Calculated properties

formula, symmetry, method, result
NiCN2, Cmcm, MS1, unit-cell volume (Z = 4) 160.0 Å³
Pb3HgSe4, P4/mmm, PET-OMAD-S (machine-learned potential), unit-cell volume (8 atoms) 216.5 Å³
yavapaiite (ferric potassium sulfate), -, r2SCAN+U, unit-cell volume (24 atoms) 331.4 Å³
α-LAH, -, DFT-r2SCAN, unit-cell volume (24 atoms) 269.3 Å³; volume per atom 11.22 Å³